When n-type conduction in DyIrSi₃ (dysprosium iridium silicide) (I4mm) is calculated with r2SCAN+SOC (remark: The undoped crystal's own electrons and holes change the coefficient by 10 μV/K or more up to 10²¹ per cm³ at 300 K, up to 10²¹ at 600 K and up to 10²¹ at 900 K, and the second set's often at heavier doping and lower temperature too. Those values, of which some even have their sign reversed, hang on the overlap, and on giving electrons and holes the same relaxation time. In the DFT code and without spin-orbit coupling, HSE06 gives these bands no gap), the 600 K Seebeck coefficient when doped to 1e+18 carriers per cubic centimeter is 3 μV K⁻¹, the 600 K Seebeck coefficient when doped to 1e+19 carriers per cubic centimeter is 3 μV K⁻¹, the 600 K Seebeck coefficient when doped to 1e+20 carriers per cubic centimeter is 3 μV K⁻¹ and the 600 K Seebeck coefficient when doped to 1e+21 carriers per cubic centimeter is 2 μV K⁻¹.
When Y₆Sb₂As₃Te (C2/m) is calculated with r2SCAN+rVV10, the interband ε2 at 3 eV is 9.9 and the interband ε2 at 5 eV is 9.6.
We ran r2SCAN on orthorhombic strontium metaplumbate and found that its bulk elastic modulus is 124 GPa.
We ran r2SCAN on CaCoCrVSe₆ (P-1) and found that its crystal density is 5.24 g cm⁻³, its decomposition energy (negative if stable) is 71 meV per atom, its E_coh is 3.97 eV/atom and its electronic density of states at the Fermi level N(EF) is 0.09 per eV per atom.
We ran r2SCAN+rVV10 with HSE06 band edges on a Sb self-interstitial in GaAl₂Sb₃ (gallium aluminum antimonide) (Cc) and found that its number of unpaired electrons per defect of charge +1 is 0.00, its number of unpaired electrons per defect of charge 0 is 1 and its number of unpaired electrons per defect of charge -1 is 0.00.
We ran r2SCAN+rVV10 on Cu₂HgSnTe₄ (copper mercury tin telluride) (Pnma) and found that its weighted surface energy of the Wulff shape is 0.32 J/m², its Wulff area fraction of the main facet family is 34 %, its flatness of the minimum-surface-energy crystal shape is 1.54, its elongation of the Wulff polyhedron is 1.05 and its formation energy ΔEf for a 5 nm crystallite is -0.039 eV/atom.
When holes in 2H-WSe2 (P63/mmc) is calculated with r2SCAN+SOC (remark: The undoped crystal's own electrons and holes change the coefficient by 10 μV/K or more up to 10¹⁸ per cm³ at 900 K, and the second set's often at heavier doping and lower temperature too. Those values hang on the gap, and on giving electrons and holes the same relaxation time. r2SCAN usually makes a gap too narrow. HSE06 gives these bands a gap of 1.40 eV), the 600 K Seebeck coefficient when doped to 1e+18 carriers per cubic centimeter is 600 μV K⁻¹, the 600 K Seebeck coefficient when doped to 1e+19 carriers per cubic centimeter is 404 μV K⁻¹, the 600 K Seebeck coefficient when doped to 1e+20 carriers per cubic centimeter is 224 μV K⁻¹ and the 600 K Seebeck coefficient when doped to 1e+21 carriers per cubic centimeter is 71 μV K⁻¹.
When CsAcAu2Sb2 (P-3m1) is calculated with HSE06, the calculated electronic band gap is 0.00 eV.
When VO(SeO₃)·H₂O (P-1) is calculated with HSE06, the largest sphere-integrated V moment magnitude is 0.71 μB and the largest sphere-integrated O moment magnitude is 0.12 μB.
We ran PBEsol on WNi₆Zn intermetallic (P4/mmm) and found that its mean atomic volume is 11.2 Å^3/atom.
We ran r2SCAN on Ca2YS3 (Immm) and found that its mean atomic volume is 22.2 Å^3/atom.
We ran WC on platinum digermanide (PtGe₂) (Fm-3m) and found that its wavenumber of the lowest-lying optical phonon at the Brillouin zone centre (negative if imaginary) is 163.1 cm⁻¹.
When TlIrO₃ (thallium iridium oxide) (R-3) is calculated with r2SCAN+rVV10, the magnetization M is 0.00 μB/atom.
When Sc₄BSb₂ (I4/mmm) ((100) plane strained biaxially by -3%, remaining dimensions unchanged) is calculated with PBEsol, the density of states N(E) averaged over approximately EF ± 0.2 eV is 0.640 states/eV per atom, the energy difference ΔE with respect to the unstrained lattice is 28.14 meV per atom and the mean in-plane stress σ∥ (positive = tensile) is -7.567 GPa.
We ran r2SCAN+rVV10 on LiBaSbCl₆ (P312) and found that its energy separation between the two highest valence bands is 1.21 eV.
When hole carriers in Ba₉Ge₄O (I4/m) is calculated with r2SCAN+SOC (remark: The undoped crystal's own electrons and holes change the coefficient by 10 μV/K or more up to 10¹⁸ per cm³ at 300 K, up to 10²⁰ at 600 K and up to 10²⁰ at 900 K, and the second set's often at heavier doping and lower temperature too. Those values, of which some even have their sign reversed, hang on the gap, and on giving electrons and holes the same relaxation time. r2SCAN usually makes a gap too narrow. HSE06 gives these bands a gap of 0.39 eV), the 300 K Seebeck coefficient when doped to 1e+18 carriers per cubic centimeter is 589 μV K⁻¹, the 300 K Seebeck coefficient when doped to 1e+19 carriers per cubic centimeter is 404 μV K⁻¹, the 300 K Seebeck coefficient when doped to 1e+20 carriers per cubic centimeter is 220 μV K⁻¹ and the 300 K Seebeck coefficient when doped to 1e+21 carriers per cubic centimeter is 75 μV K⁻¹.